Ta5W11 [Pm] was studied in linear response in r²SCAN, where its r2SCAN electron-phonon coupling strength equals 0.18.